crystal  symmetry  theory  vibrational entropy at 50 K [J/(mol K)]  vibrational entropy at 100 K [J/(mol K)]  vibrational entropy at 200 K [J/(mol K)]  vibrational entropy at 298 K [J/(mol K)]  vibrational entropy at 600 K [J/(mol K)]  vibrational entropy at 1000 K [J/(mol K)]  experimental value
NaAl(AsO4)F  C2/c  DFT (r2SCAN)  5.6  27.2  83.2  134.4  248.8  344.8  -
tetragonal Nd2MgCu2  P4/mbm  DFT (r2SCAN)  33.5  89.0  164.5  212.0  298.0  361.5  -
Y2HfO5  Pnma  DFT (r2SCAN)  9.6  39.2  107.2  164.0  286.4  384.0  -
YSGG (YSGG) (Y3Sc2Ga3O12)  -  DFT (r2SCAN)  16  76  228  364  664  906  -
Mg2Ga2Se5  P-3m1  r²SCAN+rVV10  36.9  108.9  226.8  308.7  459.9  573.3  -
hexagonal K6MgO4  P63mc  DFT (r2SCAN)  29  101  232  326  507  645  -
α-selenium dioxide (SeO2)  -  r²SCAN+rVV10  7.2  20.4  45.9  66.6  110.7  146.7  standard entropy 66.72 J/(mol K) (298 K)
tetragonal BaMgSbF  P4/nmm  r²SCAN+rVV10  18.4  52.4  106.8  143.2  210.8  261.2  -